Computed values

Crystal & Symmetry & Method & Result \\
\hline
2H-Ag & - & rSCAN & volume of the conventional unit cell 34.60 Å³; number of atoms in the cell 2 \\
ZnO & P4$_{2}$/mnm & MACE-MPA-0 (machine-learned potential) & volume of the conventional unit cell 104.3 Å³; number of formula units Z 4; volume per atom 13.04 Å³ \\
epsilon-ZrH$_{2}$ & I4/mmm & r²SCAN & volume of the conventional unit cell (Z = 2) 54.96 Å³ \\
Mg2(SO4)S & P2/c & r²SCAN+rVV10 & volume of the conventional unit cell (Z = 10) 1092 Å³ \\
InPaO$_{3}$ & Pm$\bar{3}$m & HSE & volume of the conventional unit cell (Z = 1) 83.00 Å³ \\
Ba$_{3}$Ca$_{3}$CdAu$_{4}$ & Cm & GGA-PBEsol & volume of the conventional unit cell 667.4 Å³; number of formula units Z 2 \\
PbSi$_{6}$ & P$\bar{3}$m1 & r²SCAN & volume of the conventional unit cell 1686 Å³; number of atoms in the cell 77 \\
Rb2PdI5 & P4/mmm & r²SCAN+rVV10 & volume of the conventional unit cell 662.7 Å³; number of atoms in the cell 16 \\
Li$_{2}$YScSeS$_{3}$ & Pm & GGA-PBEsol & volume of the conventional unit cell 152.8 Å³; number of formula units Z 1 \\
Sr$_{2}$Mg$_{2}$GeSi & P4mm & r²SCAN & volume of the conventional unit cell 155.9 Å³; number of formula units Z 1 \\
Ca$_{2}$Zr$_{4}$Ru$_{3}$O$_{2}$ & I4/mmm & r²SCAN & volume of the conventional unit cell 365.9 Å³; number of formula units Z 2; volume per atom 16.63 Å³ \\
Cd₄SSeTe₂ & Pmm2, No. 25 & PET-OMat-S (machine-learned potential) & volume of the conventional unit cell (8 atoms) 256.0 Å³ \\
YRu2Cu2C & P4/mmm & r²SCAN & volume of the conventional unit cell 86.46 Å³; number of formula units Z 1 \\
Lu$_{3}$Zn$_{2}$Ga & P4/mmm & r²SCAN+D3(BJ)-ATM & volume of the conventional unit cell 122.8 Å³; number of atoms in the cell 6; volume per atom 20.47 Å³ \\
LaYO$_{3}$ & P3m1 & GGA-PBEsol & volume of the conventional unit cell 73.12 Å³; number of atoms in the cell 5 \\
Li$_{2}$Fe$_{3}$TeO$_{8}$ & P6$_{3}$mc & GGA-PBE & volume of the conventional unit cell 303.6 Å³; number of formula units Z 2 \\
clinopyroxene CaZnGe$_{2}$O$_{6}$ & - & GGA-PBEsol & volume of the conventional unit cell (40 atoms) 475.9 Å³ \\
FeNi$_{5}$Al$_{2}$ & Cmmm & r²SCAN & volume of the conventional unit cell 179.7 Å³; number of formula units Z 2 \\
PtS2 & P63mc & r²SCAN+rVV10 & volume of the conventional unit cell 115.9 Å³; number of formula units Z 2; volume per atom 19.31 Å³ \\
Ta2Te8ICl & P1 & r²SCAN+D3(BJ) & volume of the conventional unit cell 369.3 Å³; number of formula units Z 1; volume per atom 30.77 Å³ \\
tetragonal SnO & - & DFT-LDA & volume of the conventional unit cell 66.68 Å³; number of atoms in the cell 4 \\
Nb2AlN3 & P-6m2 & SevenNet-l3i5 (machine-learned potential) & volume of the conventional unit cell (Z = 2) 124.4 Å³ \\
InAlSeS$_{2}$ & Cmc2$_{1}$ & r²SCAN+rVV10 & volume of the conventional unit cell 466.8 Å³; number of atoms in the cell 20; volume per atom 23.34 Å³ \\
rock-salt PbTe & Fm$\bar{3}$m & r²SCAN & volume of the conventional unit cell (Z = 4) 279.2 Å³ \\
BiInS$_{2}$ & P2$_{1}$/m & r²SCAN+rVV10 & volume of the conventional unit cell 211.1 Å³; number of atoms in the cell 8; volume per atom 26.39 Å³ \\
NaPd$_{3}$O$_{4}$ & Pm$\bar{3}$n & r²SCAN & volume of the conventional unit cell 181.9 Å³; number of atoms in the cell 16; volume per atom 11.37 Å³ \\
Sn₂Pb₂SeSTe₂ & Pm & DFT-LDA & volume of the conventional unit cell (8 atoms) 225.0 Å³; volume per atom 28.13 Å³ \\
CS$_{2}$ & P4$_{2}$/mnm & r²SCAN+D4 & volume of the conventional unit cell (6 atoms) 162.0 Å³ \\
AlSbO4 & Cmcm & GGA-PBEsol & volume of the conventional unit cell (24 atoms) 278.1 Å³; volume per atom 11.59 Å³ \\
KNa$_{4}$LiSb$_{2}$ & R$\bar{3}$m & GGA-PBEsol & volume of the conventional unit cell (hexagonal axes) 707.8 Å³; number of formula units Z 3 \\
Na$_{2}$TiTeO$_{6}$ & Fm$\bar{3}$m & HSE & volume of the conventional unit cell 447.4 Å³; number of formula units Z 4; volume per atom 11.19 Å³ \\
InTe & R3m & HSE06+D3 & volume of the conventional unit cell (hexagonal axes, Z = 6) 406.8 Å³; volume per atom 33.90 Å³ \\